Calculated properties

Sc3Pd2In3 (P-62m, hexagonal), neutral antisite In on the Sc sublattice (In(Sc)), 24-atom supercell by r²SCAN+SOC => density of states within about 0.4 eV of the Fermi level 0.530 states/eV per atom
C7H4CuNS2 (I-4) by r²SCAN+rVV10 => energy above hull 215 meV/atom, cohesive energy 5.19 eV/atom, density 2.05 g/cm³
double perovskite Ca3OsO6 by r2SCAN meta-GGA => computed least direct gap 0.30 eV, computed band gap with spin-orbit coupling 0.17 eV
triclinic WO3 (P-1) by r2SCAN meta-GGA => nearest neighbours (W–O) 1.76 Å
Zn3MnS4 (P3m1, trigonal) by r2SCAN meta-GGA => largest atomic moment 4.11 μB, magnetisation 0.00 T, lead of parallel spins over the best other order -134 meV per magnetic atom
Ti2ZrSe5Te (P3m1, trigonal), -3% equibiaxial strain in (0001) by optPBE-vdW => density of states within about 0.2 eV of the Fermi level 0.337 states/eV per atom, energy relative to the unstrained cell 15.98 meV/atom, mean in-plane stress, positive in tension -3.578 GPa
CsRbPtS2 (Imm2, orthorhombic) by r²SCAN+rVV10 => electron mass (along a) 0.55 m_e, electron mass (along b) 1.5 m_e, electron mass (along c) 6.3 m_e
SrLaBi2S6 (P21/c) by r2SCAN meta-GGA => r2SCAN gap without the coupling 0.96 eV
Ba2Mg16Ag (R3m) by r2SCAN meta-GGA => mean Bader charge (Ba) 1.07 e, mean Bader charge (Mg) -0.01 e, mean Bader charge (Ag) -1.86 e
Au3InSb2 (I4/mmm, tetragonal) by r2SCAN meta-GGA => lowest optical phonon at the zone centre (negative if imaginary) 14.00 cm⁻¹
Ge–Sb–Te glass (8 at.% Ge, 36 at.% Sb and 56 at.% Te) by r²SCAN+rVV10 (remark: a learned potential made the glass; this method failed its lab check; its conductivities tend to be low) => Allen-Feldman thermal conductivity (600 K) 0.155 W/(m K)
BaSi(PO4)2 (C2/m, monoclinic), Si vacancy defect (Vac(Si)) by r²SCAN with HSE06 band edges (remark: further charges may be stable) => zero phonon line (electron capture at charge -3) 2.95 eV, relaxation energy (electron capture at charge -3) 1.40 eV, mean phonon energy (electron capture at charge -3) 111 meV, lower bound on the Huang Rhys factor (electron capture at charge -3) 12.6, classical barrier to nonradiative capture (electron capture at charge -3) 0.43 eV, emission peak if radiative (electron capture at charge -3) 1.55 eV
Bi2NiTeO8 (Cmmm) by HSE06 hybrid DFT => computed band gap 0.00 eV
AgAu7In2Sb2 (C2/m, monoclinic) by r2SCAN meta-GGA => mean Bader basin volume (Ag) 15.4 Å³, mean Bader basin volume (Au) 21.6 Å³, mean Bader basin volume (In) 21.5 Å³, mean Bader basin volume (Sb) 25.5 Å³
Au5Si (P1, triclinic) by r2SCAN meta-GGA => states at Fermi level with spin-orbit coupling 0.24 per eV per atom
K2PdTeSe (Imm2) by r²SCAN+rVV10 => energy of formation -0.98 eV/atom